First-principles data

N2SiZn (R3m) was studied in DFT (PBE), where its computed lowest direct bandgap equals 0.780 eV. Al2CuPt (P-6m2) was studied in PET-OMAD-S (machine-learned potential), where its bulk elastic modulus equals 125 GPa. Within r2SCAN+D3(BJ), a sheet of PbGa2GeTe2 (C2/m) (2 layers) is found to have an energy of cleavage of 0.25 J m-2. LiCaBi (P-62m) was studied in r2SCAN with spin-orbit coupling, where its VB-edge spin splitting Δ_v from r2SCAN equals 0.000 meV, its Rashba parameter at the VBM (r2SCAN) equals 0.00 eV Å, its conduction-band-edge spin splitting calculated with r²SCAN equals 0.000 meV and its r²SCAN conduction-band-edge Rashba constant equals 0.00 eV Å. Within DFT (PBE), C15 ZrZn2 (Fd-3m) is found to have an E_form of -0.38 eV atom⁻¹. In the lab, it shows a formation enthalpy of -148 kJ/mol, or -0.512 eV/atom (298 K). Within PBE+U, Cr2LiO4 (P2_1/c) is found to have a max. atomic moment of 2.22 μ_B, a saturation magnetization of 0.85 T, an absolute spin polarisation at the Fermi level of 100 % and a FM stabilisation energy against the most favourable competing order of 43 meV per magnetic atom. BaBe2Si2 (I4/mmm) was studied in r2SCAN meta-GGA, where its color coordinate difference a* − b* equals 9. Within r2SCAN+rVV10, AsI2SbTe2 (P3m1) is found to have a mean atomic volume of 34.0 Å³/atom.